Simulation summary

formula & space group & system & functional & remark & result \\
\hline
PuCuNaCl₆ & P3̄1c & - & r2SCAN+U+rVV10 & - & band centre from the valence band top (filled shells, Cl 3p) -3.02 eV \\
CaPtZn11 & C2/m & - & r2SCAN & - & field gradient Vzz (Ca) -1.13 ×10²¹ V/m²; field gradient's asymmetry (Ca) 0.01; quadrupole coupling size (Ca) 1.11 MHz; highest NQR line (Ca) 0.238 MHz \\
Pd₃Te₂ & Cmcm & - & PBEsol with spin–orbit coupling & - & resistivity rise at 300 K 0.34 % per K; resistivity at 77 K 8.8 μΩ cm; resistivity of 8nm wire along best of three axes at 300 K 41 μΩ cm; current weighted mean free path at 300 K 3.6 nm; Drude lifetime at 300 K 5.9 fs; electronic thermal conductivity by Wiedemann Franz at 300 K 18 W/(m K) \\
SnAu₂Ag₂ & P4/mbm & - & r2SCAN & - & permittivity at 633 nm (ε1) -20; permittivity at 633 nm (ε2) 13 \\
Ca6Ge2O & Fm-3m & - & r2SCAN & - & energy above hull 90 meV/atom; cohesive energy 3.69 eV/atom; density 3.05 g/cm³ \\
Sn₃NiY₃Ge₂ & P6̄2m & - & r2SCAN & - & absorption of a small sphere in water (400 to 700 nm) 13 μm²/μm³; absorption of a small sphere in water (700 to 1350 nm) 5.6 μm²/μm³ \\
β-tungsten oxide (W₁₀O₂₉) & - & (101̄) surface plane, O-terminated, with O, O, WO, O, O, WO, O, W, O, WO, WO and 2 O beneath & r2SCAN & - & work function 4.89 eV \\
AlSc₃ & P6₃/mmc & - & r2SCAN & - & electrons outside the atoms per formula unit 0.47 \\
C₇H₅ClN₂O₃ & P2₁/c & - & r2SCAN+rVV10 & - & hole mass (at 9° from a) 6.9 m_e; hole mass (along b) 11 m_e; hole mass (at 9° from the normal to the ab plane) 29 m_e \\
Ru₃Cr on top of a-Al₂O₃ & - & - & r2SCAN with HSE06 band edges & a learned potential made the glass; doubtful & hole barrier 3.958 eV \\
Tl2HCl3 & P-1 & - & r2SCAN+rVV10 shifted to the HSE06 gap & - & refractive index at long wavelengths 1.95; electronic permittivity 3.81; refractive index at 589 nm 2.01; birefringence at long wavelengths 0.102; birefringence at 589 nm 0.110; Abbe number 22 \\
LaRbO₂ & P6₃/mmc & in the KLaO₂ lattice & r2SCAN & - & computed band gap 3.99 eV \\
PtSTe on ZrSeS & - & - & HSE06 with r2SCAN's spin-orbit shift & unreliable, as it has next to no gap & computed lower sheet's gap 1.376 eV; computed upper sheet's gap 1.230 eV \\
AlZn₂Pt₂PdZr₃ & Amm2 & - & r2SCAN & metallic, and in good metals electrons carry most of the heat & bulk over shear modulus 2.80; longitudinal sound speed 4.83 km/s; transverse sound speed 2.38 km/s; mean sound speed 2.67 km/s; Debye temperature 306 K; minimum lattice thermal conductivity 0.79 W/(m K) \\
Sn₄CoGd₂ & Pnma & - & r2SCAN & - & density 8.48 g/cm³; energy above competing phases 12 meV/atom; cohesive energy 4.20 eV/atom; states at Fermi level 0.36 per eV per atom \\
SrPdGe3 & I4mm & - & r2SCAN+rVV10 & - & shear modulus 33 GPa; Young's modulus 87 GPa \\